Calculated properties

rhombohedral Sc₃C (scandium carbide) (R-3m) | r2SCAN, from the Fermi surface | mean free-carrier plasma frequency ωpl 2.00 eV
ZrRh2Au (Fm-3m) | r2SCAN, from the Fermi surface | mean free-carrier plasma frequency ωpl 4.20 eV
cubic scandium monotelluride (Fm-3m) | r2SCAN+rVV10, from the Fermi surface | mean free-carrier plasma frequency ωpl 5.19 eV
hexagonal intermetallic CuGa (P-6m2) | r2SCAN+rVV10, from the Fermi surface | mean free-carrier plasma frequency ωpl 7.87 eV